First-principles data

compound	symmetry	method	result
MnFe3	Cmmm	MEAM (force field)	conventional cell volume 94.82 Å³; number of formula units Z 2; volume per atom 11.85 Å³
Zr6CN3	R3	r2SCAN	conventional cell volume (hexagonal axes) 441.3 Å³; number of formula units Z 3
KCdBi	P4/nmm	PBEsol+D3(BJ)	conventional cell volume (6 atoms) 182.6 Å³; volume per atom 30.43 Å³
Ru2Ni	P-3m1	r2SCAN	conventional cell volume 38.31 Å³; number of atoms in the cell 3
W2S3I2Br2	P1	r2SCAN+rVV10	conventional cell volume 528.5 Å³; number of atoms in the cell 18
AgNiP	P4/nmm	PET-OMat-S (machine-learned potential)	conventional cell volume 87.29 Å³; number of atoms in the cell 6; volume per atom 14.55 Å³
rhombohedral Ni₂BaSi	R3m, No. 160	HISS	conventional cell volume (hexagonal axes) 240.2 Å³; number of atoms in the cell 12
trigonal TiTa₂Sr₃O₉	P-3m1, No. 164	r2SCAN	conventional cell volume (Z = 1) 191.4 Å³; volume per atom 12.76 Å³